LDA+U predicts that Mn2LuSi2 [I4/mmm] has a volume of the conventional unit cell (Z = 2) of 142.7 Å³.
PET-OMat-S+D3(BJ) (machine-learned potential) predicts that Ag3SbSe3 [R3c] has a conventional cell volume (hexagonal axes, Z = 6) of 965.3 Å³ and a volume per atom of 22.98 Å³.
SevenNet-l3i5 (machine-learned potential) predicts that ordered TiIrSi0.75Ge0.25 [Pm] has a volume of the conventional unit cell of 179.2 Å³ and a number of atoms in the cell of 12.
GGA-PBEsol predicts that germanium (Ge) has a unit cell volume (8 atoms) of 182.8 Å³.
SevenNet-l3i5 (machine-learned potential) predicts that Sn3Ag2Ba [P6/mmm] has a cell volume (6 atoms) of 168.1 Å³.
r²SCAN predicts that CsKClI [R3m] has a cell volume (hexagonal axes) of 522.2 Å³ and a number of formula units Z of 3.
r²SCAN gives Mg3HgZnSe5 [R3m] a volume of the unit cell (hexagonal axes) of 784.5 Å³ and a number of formula units Z of 3.
HSE gives Li2GeTe3 [Imm2] a volume of the conventional unit cell (Z = 2) of 362.2 Å³.
r2SCAN+rVV10 gives Be2MgTe3 [Cmc21] a unit-cell volume (24 atoms) of 615.8 Å³.
r²SCAN predicts that Pt3IrLa4 [Pmm2] has a conventional cell volume (8 atoms) of 199.4 Å³ and a volume per atom of 24.93 Å³.
r²SCAN gives MoLi3O3F3 [R3] a unit cell volume (hexagonal axes, Z = 3) of 305.1 Å³ and a volume per atom of 10.17 Å³.
GGA-PBE gives ZrV4Ni5Sn5 [R3m] a cell volume (hexagonal axes, Z = 3) of 780.3 Å³.